First-principles data

Formula & Symmetry & System & Functional & Theoretical band gap Eg [eV] & measured \\
\hline
MgSnO3 & Ibca & no spin & HSE06 & 3.90 & MgSnO3 (phase not stated): optical gap = 3.38 eV (film, direct allowed, spray-deposited from 1:1 Mg:Sn solution, annealed at 500 C, Tauc plot) \\
rock-salt MgSe & Fm3̄m & - & an optimally tuned hybrid with spin-orbit coupling & 3.17 & MgSe (zinc blende, F-43m): band gap = 4.05 eV (300 K) \\
orthorhombic HLi₂PSe₄ & Pmn2₁ & - & r²SCAN & 1.67 & - \\
tetragonal Ge₂MoV₂ & P4/mbm & - & HSE06 & 0.00 & - \\
hexagonal AgCu₂ & P6₃/mmc & - & PBEsol & 0.00 & - \\
Nb2SnB3 & Cmmm & - & r²SCAN & 0.00 & - \\
tetragonal Ga₂TiZn & P4/mmm & - & HSE03 & 0.00 & - \\
PrAuSn & P63mc & - & r²SCAN & 0.00 & - \\
orthorhombic BiInTe & Pnma & - & G0W0 with spin-orbit coupling & 0.51 & - \\
orthorhombic-I O₂Zr & Pbca & -0.8% biaxial strain in the (001) plane & evGW0@PBEsol & 5.61 & unstrained O2Zr (phase not stated): band gap = 5.6 eV \\
Ga6AsSb5 & C222 & - & HSE06 & 0.72 & - \\
trigonal GdO₆Rb₃Sb₂ & P3̄m1 & - & HSE06 & 3.78 & - \\
(112̄0)-oriented trigonal BiCdSb surface & P3m1 & 12.8 Å film & HSE06 & 0.00 & - \\
tetragonal Co₂GeZn & P4/mmm & - & r²SCAN & 0.00 & - \\
rhombohedral Br₂H₆SSe & R3m & - & HSE06+D3 & 5.45 & - \\
Pt5InGe & P4/mmm & -1.5% biaxial strain in the (001) plane & r²SCAN & 0.00 & - \\